Computed values

Co4ZnAl3 (Im-3m), (211) surface, no spin; r2SCAN; surface energy per unit area 2.85 J m-2